Calculated properties

BaZnBiH (P3m1)
functional: HSE
volume: 24.8 Å³ per atom

SrMo2O4(AsO4)2 (P2_1/c, No. 14)
functional: r²SCAN
highest phonon frequency: 1001 cm-1
mean phonon frequency: 405 cm-1
Debye temperature of the mean phonon frequency: 777 K
widest phonon gap: 223 cm-1
zero point energy: 75.3 meV/atom
isochoric specific heat at 298 K: 0.491 J/(g K)

TiNb5Pt2 (P-4m2, No. 115)
functional: r²SCAN
shear modulus: 93.5 GPa
Young's modulus: 244 GPa
Poisson ratio: 0.31
density: 11 g/cm³
hydrostatic bulk modulus: 211 GPa
universal anisotropy index: 0.47

V4AuZnC2 (P-6m2, No. 187)
functional: r²SCAN
shear modulus: 105 GPa
Young's modulus: 266 GPa
Poisson ratio: 0.26
density: 8.42 g/cm³
hydrostatic bulk modulus: 187 GPa
universal anisotropy index: 0.13